Calculated properties

At the PET-MAD-S 1.6 (machine-learned potential) level, O6PbRa2Te (space group No. 225) shows a lowest optical phonon at the zone centre (negative if imaginary) of -75.97 cm⁻¹.